{"compound": "MnGaIn", "space_group": "Amm2, #38", "method": "DFT (r2SCAN)", "remark": "doubtful", "unit cell volume [Å³]": 236.8, "number of atoms in the cell": 12, "volume per atom [Å³]": 19.74}
{"compound": "CsCl3", "space_group": "R-3m, #166", "method": "PET-OMAD-S (machine-learned potential)", "unit cell volume (hexagonal axes) [Å³]": 561.9, "number of atoms in the cell": 12}